Simulation summary

* NiPdO3 (C2/m): r²SCAN+U total magnetic moment per atom 0.00 μ_B/atom